When rhombohedral AlTiV2O6 (R3) is calculated with r2SCAN + spin-orbit coupling, the Ti orbital moment for magnetization along the c axis is -0.001 μ_B and the orbital moment of Ti for a-axis magnetisation is -0.003 μ_B.
We ran r2SCAN with HSE06 band edges on Si on Ga's site in alpha-AgGaO2 (R-3m) (remark: further charges may be stable) and found that its E(+/0) - E_VBM is 1.98 eV and its E_CBM - E(+/0) is 0.04 eV.
When Ga2Se2S (Cc) (at 300 K) is calculated with r²SCAN, the median heat-carrier MFP is 78 nm, the median phonon group velocity (heat-carrying modes) is 2.0 km s⁻¹ and the κ-weighted median phonon relaxation time is 35 ps.
When cubic ScHfPtCu (F-43m) is calculated with r²SCAN, the reflectivity at 450 nm is 27 %, the reflectivity at 550 nm is 32 %, the reflectivity at 633 nm is 52 % and the reflectivity at 650 nm is 55 %.
We ran PBEsol on CsK2Na2H5 (C2/m) and found that its bulk modulus K is 12 GPa.
We ran r2SCAN+rVV10 on monoclinic Au2RuBr6 (C2/c) and found that its computed band-gap energy (incl. SOC) is 0.00 eV.
When rhombohedral MnCr2SiSe6 (R3) is calculated with PBEsol+DMFT, the largest local d moment surviving at long times in the paramagnet is 4.367 μ_B and the largest instantaneous d-shell magnetic moment is 4.423 μ_B.
We ran r²SCAN on ThNiSiH (P3m1) and found that its L* value is 72, its a* is -3, its CIELAB yellow-blue coordinate b* is -3 and its C* is 4.
When tetragonal ScZrCoRu (P4mm) is calculated with r²SCAN (remark: metallic, and in good metals electrons carry most of the heat), the K/μ is 1.89, the longitudinal speed of sound is 5.67 km s⁻¹, the vt is 3.16 km s⁻¹, the mean sound velocity vm is 3.52 km s⁻¹, the ΘD is 412 K and the κph,min is 1.0 W/m·K.
When CrFe2AlB4 (Pmmm) is calculated with r²SCAN, the magnetic moment per atom is 0.0 μB/atom.
When amorphous Si82Al18 oxynitride with 68% N is calculated with r2SCAN+rVV10 (remark: a learned potential made the glass; this method failed its lab check; its conductivities tend to be low), the κAF(600 K) is 1.64 W/m·K.
We ran r2SCAN with HSE06 band edges on an Ag vacancy defect in chalcopyrite AgInS2 (at the chemical potential limit most favorable to the defect) and found that its E_f(q = +1, EF = E_VBM) is 1.58 eV, its E_f(q = 0, EF = E_VBM) is 1.23 eV and its E_f(q = -1, EF = E_VBM) is 1.31 eV.
When orthorhombic LaYAl2 (Amm2) is calculated with r²SCAN, the formation energy from the elements is -0.4 eV per atom.
We ran r²SCAN on Ce2YbPdPt2Sn3 (Amm2) and found that its mean net atomic charge of Ce from Bader analysis is 1.49 e, its mean net atomic charge of Yb from Bader analysis is 1.45 e, its mean net atomic charge of Pd from Bader analysis is -1.00 e, its mean net atomic charge of Pt from Bader analysis is -1.58 e and its mean net atomic charge of Sn from Bader analysis is -0.09 e.
We ran Boltzmann equation in PET-MAD, on a structure that the potential relaxed and DFT didn't on tetragonal V2O5 (P4/n) (temperature: 300) and found that its average lattice thermal conductivity at room temperature from the Boltzmann transport equation with a machine-learned potential is 3.77 W/m·K, its phonon thermal conductivity in the direction of highest conductivity at room temperature from Boltzmann transport calculations with an ML potential is 4.95 W/m·K, its κL along the lowest-κ direction at room temperature (MLIP, BTE) is 1.42 W/m·K, its ratio of largest to smallest principal lattice thermal conductivity at room temperature from the phonon Boltzmann equation with a machine-learnt potential is 3.48, its mean lattice contribution to the thermal conductivity at room temperature with all elements monoisotopic (Boltzmann equation, machine-learnt potential) is 3.78 W/m·K and its mean relative phonon linewidth at room temperature (BTE, machine-learning potential) is 4.01 %. Measurements on V2O5 (Pmmn) find a thermal conductivity of 4.4 W/(m K) (298 K).
When monoclinic Sr7W4O19 (C2/m) is calculated with r²SCAN, the me*[010] is 0.52 m_0, the effective electron mass at 16° to the [101] direction is 14 m_0 and the electron effective mass along [10−1] is 21 m_0.
When orthorhombic La3Ga3Ge (Imm2) is calculated with r²SCAN, the plasma frequency is 2.60 eV, the rms Fermi velocity ⟨v_F²⟩^(1/2) is 3.34 ×10⁵ m/s, the ρ0λ product is 26.0 ×10⁻¹⁶ Ω m², the lowest plasma frequency ωp is 1.74 eV, the maximum plasma frequency is 3.52 eV and the ρ × λ (best axis) is 14.2 ×10⁻¹⁶ Ω m².
We ran r²SCAN on Gd2Co3Si5 (Ibam) and found that its atomic volume is 15 A^3/atom.
When CB electrons in orthorhombic Ag2S (P212121) is calculated with HSE06 + spin-orbit coupling, the 300 K Seebeck coefficient when doped to 1e+18 carriers per cubic centimeter is -199 μV K⁻¹, the 300 K Seebeck coefficient when doped to 1e+19 carriers per cubic centimeter is -125 μV K⁻¹ and the 300 K Seebeck coefficient when doped to 1e+20 carriers per cubic centimeter is -26 μV K⁻¹.
When triclinic CuRuO3F (P-1) is calculated with r2SCAN shifted to the HSE06 gap, the computed E_onset − Eg is 0.33 eV, the optical absorption edge at 10 μm⁻¹ (direct transitions only) is 2.54 eV, the α_direct at λ = 589 nm is 0.00 per μm and the maximum theoretical PV efficiency for a 0.5-micrometer-thick absorber (direct absorption only) is 13.9 %.
We ran r2SCAN+rVV10 with HSE06 band edges on a N substitutional on Te in monoclinic LaGaTe2 (P21/m) (lattice site 2e (0.7, 0.25, 0.42), growth environment where the defect forms most readily) and found that its defect formation enthalpy with the Fermi energy at midgap is 2.52 eV.
We ran r2SCAN+rVV10 on the (110) surface of HfSn2S4 (Pbam) and found that its E_surf is 0.2 J m-2.
When hexagonal VWIr6 (P-6m2) is calculated with r²SCAN, the L* value is 82, the a* is 1, the CIELAB yellow-blue coordinate b* is -3 and the C* is 3.
When orthorhombic Sr2AuZn3 (Fmmm) is calculated with r²SCAN, the ρ × λ (worst axis) is 18.3 ×10⁻¹⁶ Ω m².